Computed values

Within r2SCAN+SOC, AgInS2 (space group Pna21) (remark: The undoped crystal's own electrons and holes change the coefficient by 10 μV/K or more up to 10¹⁸ per cm³ at 900 K, and the second set's often at heavier doping and lower temperature too. Those values hang on the gap, and on giving electrons and holes the same relaxation time. r2SCAN usually makes a gap too narrow. HSE06 gives these bands a gap of 1.61 eV) is found to have a σ/τ at zero doping and T = 600 K of 0.00048 ×10¹⁸ per Ω m s and a σ/τ at zero doping and T = 900 K of 0.021 ×10¹⁸ per Ω m s. InIrLi₂ (space group F4̄3m) was studied in HSE06+SOC, where its σ/τ at zero doping and T = 300 K equals 780 ×10¹⁸ per Ω m s, its σ/τ at zero doping and T = 600 K equals 780 ×10¹⁸ per Ω m s and its σ/τ at zero doping and T = 900 K equals 770 ×10¹⁸ per Ω m s.